Calculations on ScSr2TaO6 (space group Pmm2) with MACE-MPA-0 (machine-learned potential) yield a unit-cell volume (Z = 1) of 137.6 Å³.

With r2SCAN, we obtain for Nb2Sm4Na2K2O13 (space group C2/c) a unit-cell volume (92 atoms) of 1375 Å³.

Calculations on Ti2Sn3Se10 (space group C2/m) with r2SCAN+D3(BJ) yield a unit-cell volume (30 atoms) of 740.9 Å³.

With r2SCAN+D3(BJ)-ATM, we obtain for WSiC2 (space group P3m1) a unit-cell volume (Z = 2) of 91.87 Å³.